Calculated properties

Si19As4 (P3m1); r2SCANh; theoretical band gap 1.13 eV
WIrZn (P4/nmm); r2SCAN; theoretical band gap 0.00 eV